{"compound": "Sr₄Rh₂CuZn", "space_group": "P6̄m2", "method": "r²SCAN+rVV10", "elastic stiffness constant C11 [GPa]": 71.4, "elastic stiffness constant C12 [GPa]": 35.0, "elastic stiffness constant C13 [GPa]": 9.5, "elastic stiffness constant C33 [GPa]": 35.6, "elastic stiffness constant C44 [GPa]": 3.8}
{"compound": "K3NaSn3Se8", "space_group": "P4/nbm", "system": "on the r2SCAN+rVV10 structure", "method": "HISS", "calculated E_g [eV]": 2.8, "experimental value": "K3NaSn3Se8 (tetragonal): band gap 2.2 eV"}
{"compound": "BiSb3Te6", "space_group": "Cm", "method": "r²SCAN+rVV10", "ΔE_f [eV/atom]": -0.2}
{"compound": "Ca₃Cr₂H₁₂", "space_group": "P3̄m1", "method": "r2SCAN", "V_zz at the Cr nucleus [×10²¹ V/m²]": 0.47, "asymmetry parameter η of the Cr EFG tensor": 0.11, "modulus of the chromium nuclear quadrupole coupling e²Qq/h [MHz]": 1.70, "highest-frequency Cr NQR line [MHz]": 0.850}
{"compound": "InPo", "space_group": "R3m", "method": "r²SCAN+rVV10", "color coordinate L*": 71, "CIE 1976 a* coordinate": 0.00, "color parameter b*": -7, "CIELAB chroma": 7}
{"compound": "Cu₂InAlSe₂S₂", "space_group": "P1", "system": "300 K", "method": "r2SCAN", "intragranular κ_lat along the a axis (grain size 100 nm) [W/m·K]": 2.1, "single-grain lattice thermal conductivity κ_l (b axis, 100 nm grain) [W/m·K]": 2.1, "lattice thermal conductivity along the c axis within a single 100 nm grain [W/m·K]": 2.2}
{"compound": "CsIn₂Bi₂", "space_group": "I4/mmm", "method": "r²SCAN+rVV10", "N(E_F) [per eV per atom]": 0.17}
{"compound": "TiNbAl", "space_group": "P6₃/mmc", "method": "TM", "average DOS within approximately ±0.2 eV of the Fermi level [states/eV per atom]": 0.448}
{"compound": "glassy Cu₆₄P₂₃Ti₁₃", "method": "r2SCAN", "remark": "a learned potential made the glass; the alloy has partly unmixed", "mass density ρ_m [g cm⁻³]": 6.89}
{"compound": "RbPaTiO₅", "space_group": "C2/c", "method": "r2SCAN", "minimum titanium–oxygen bond distance d_min [Å]": 1.82, "minimum protactinium–oxygen bond distance d_min [Å]": 2.12, "minimum rubidium–oxygen bond distance d_min [Å]": 2.73}
{"compound": "Sb8S3", "space_group": "R-3m", "method": "r²SCAN+D4", "crystallographic density D_x [g cm⁻³]": 5.76, "E_compound − E_competing phases [meV atom⁻¹]": 62, "Fermi-level density of states [per eV per atom]": 0.05}
{"compound": "hexagonal TaSi₂", "system": "neutral silicon vacancy (VSi), at the Si-rich extreme", "method": "r2SCAN", "defect formation energy (no ionic relaxation) [eV]": 2.38, "change in net magnetic moment [Bohr magnetons]": 0.0}
{"compound": "Fr3Y(AsO4)2", "space_group": "P-3m1", "method": "r2SCAN", "average atomic basin volume of francium from Bader analysis [Å³]": 36.9, "average atomic basin volume of yttrium from Bader analysis [Å³]": 12.6, "average atomic basin volume of arsenic from Bader analysis [Å³]": 7.5, "average atomic basin volume of oxygen from Bader analysis [Å³]": 17.3}
{"compound": "ZnIn₂SnN₄", "space_group": "Pm", "method": "HISS", "calculated E_g^dir [eV]": 1.445, "hole conductivity effective mass (directional harmonic mean) [m0]": 0.403}
{"compound": "Hf3B2N", "space_group": "P-3m1", "system": "on the lattice of Hf3C2N", "method": "PBEsol", "average DOS within approximately ±0.2 eV of the Fermi level [states/eV per atom]": 0.223}
{"compound": "AmHf(BO₃)₂", "space_group": "R3̄c", "method": "r2SCAN", "conduction-band effective mass [m0]": 0.57}
{"compound": "MgCd₃Te₄", "space_group": "R3m", "method": "PBEsol", "remark": "without LO-TO splitting", "top zone-centre optical mode [cm-1]": 259}
{"compound": "HfTiRuPtSb2", "space_group": "Cc", "method": "r2SCAN", "remark": "without LO-TO splitting", "top zone-centre optical mode [cm-1]": 255}
{"compound": "Ni₃Pt₄Al₂", "space_group": "C2/m", "method": "r2SCAN", "average atomic basin volume of nickel from Bader analysis [Å³]": 11.0, "average atomic basin volume of platinum from Bader analysis [Å³]": 19.2, "average atomic basin volume of aluminum from Bader analysis [Å³]": 4.9}
{"compound": "CaAg₆Cl₈", "space_group": "P3̄", "method": "r²SCAN+rVV10 shifted to the HSE06 gap", "refractive index n (λ → ∞)": 1.98, "clamped-ion dielectric permittivity ε(∞)": 3.91, "refractive index at 589 nm": 2.03, "birefringence Δn at long wavelengths": 0.072, "birefringence at 589 nm": 0.082, "Abbe number (ν_d)": 26}
{"compound": "AgZn₂GaSe₄", "space_group": "I4̄2m", "method": "r²SCAN + SOC", "relaxation-time-normalized electrical conductivity of the undoped crystal at 900 K [×10¹⁸ per Ω m s]": 0.0037}
{"compound": "Zn₃WO₆", "space_group": "C2", "method": "r2SCAN", "magnetic moment per atom [Bohr magnetons per atom]": 0.0}
{"compound": "LaNiZn₂", "space_group": "Cmcm", "method": "r2SCAN", "interband contribution to ε_2 at 3 eV": 13, "interband contribution to ε_2 at 5 eV": 5.8}
{"compound": "IrAsS", "space_group": "Pca2₁", "system": "temperature: 300, mass of: Ir, mass: 58.9", "method": "Boltzmann equation in r²SCAN+rVV10, with Ir's mass set to 58.9", "coherence fraction κ_C/(κ_P + κ_C) at room temperature from r2SCAN BTE calculations with one element's mass modified [%]": 0.22, "four-phonon scattering fraction for heat-carrying modes at room temperature from the Boltzmann transport equation with r2SCAN and an altered atomic mass for one element [%]": 2.2, "κ-weighted median phonon MFP at room temperature with mass substitution on one element (Boltzmann transport, r2SCAN meta-GGA) [nm]": 155.5, "lattice thermal conductivity along the a axis at room temperature from the Boltzmann transport equation in r2SCAN with the atomic mass of one element changed [W/m·K]": 42.24, "b-axis lattice thermal conductivity at room temperature (BTE, r2SCAN) with the atomic mass of one element changed [W/m·K]": 40.18, "κ_L along c at room temperature (r2SCAN BTE, mass of one atomic species changed) [W/m·K]": 47.03}
{"compound": "EuAu₅", "space_group": "P6/mmm", "method": "r2SCAN", "reflectivity at 450 nm [%]": 46, "reflectivity at 550 nm [%]": 59, "reflectivity at 633 nm [%]": 61, "reflectivity at 650 nm [%]": 61}
{"compound": "baddeleyite (ZrO₂)", "system": "nitrogen-yttrium pair (NO–YZr)", "method": "HSE06", "remark": "shallow levels aren't counted", "min. stable charge state [e]": -2}
{"compound": "rutile SnO2", "space_group": "P42/mnm", "system": "Pt on Sn's site", "method": "r²SCAN with HSE06 band edges", "no-phonon line energy for electron trapping by the defect in charge state +1 [eV]": 1.62, "structural relaxation energy after a defect of charge +1 captures an electron [eV]": 0.58, "avg. phonon energy (e⁻ capture at q = +1) [meV]": 80, "Huang–Rhys factor (lower bound) for electron capture in the +1 charge state": 7.3, "classical barrier for nonradiative electron capture in the +1 charge state [eV]": 0.47, "PL band maximum ħω_max for radiative capture of a CBM electron in charge state +1 [eV]": 1.04}
{"compound": "BaCa4Cu2N4", "space_group": "P4/ncc", "method": "r2SCAN", "occupation n_5p per Ba atom": 6.0, "Ba 5p-band center vs. VBM (occupied states) [eV]": -13.20, "occupation n_3d per Cu atom": 9.5, "Cu 3d-band center vs. VBM (occupied states) [eV]": -2.73, "occupation n_2p per N atom": 4.8, "N 2p-band center vs. VBM (occupied states) [eV]": -1.90}
{"compound": "CaBeAsF", "space_group": "P4/nmm", "method": "r2SCAN", "ΔE_hull [meV atom⁻¹]": 0.0, "cohesive energy (E_coh) [eV/atom]": 4.49, "crystallographic density D_x [g cm⁻³]": 3.83}
{"compound": "Ca2(O2)Cl2", "space_group": "C2/m", "method": "HSE06", "calculated E_g [eV]": 5.0}
{"compound": "Mn₂InP₂", "space_group": "Cmmm", "method": "AM05", "remark": "not the ground state", "magnetic moment per atom [Bohr magnetons per atom]": 0.5}
{"compound": "BaMn₄O₁₂", "space_group": "Im3̄m", "system": "double counting: fixed, bands: pbesol, kelvin: 600", "method": "PBEsol+DMFT at 600 K with a fixed double counting", "relative DMFT spectral weight of the magnetic ions at the poorer gap edge (taken as 0 for no gap or a gap set by a wide band) [%]": 0.00, "DMFT lasting moment m averaged over the Mn sites [Bohr magnetons]": 0.90}